AgSn3P4 (space group Pm-3m), (110) surface
functional: GGA-PBEsol
surface energy: 0.71 J m⁻²

1T-iron(II) chloride (space group P-3m1), atomically thin sheet, 4-layer slab
functional: rev-vdW-DF2
cleaving energy: 0.25 J m⁻²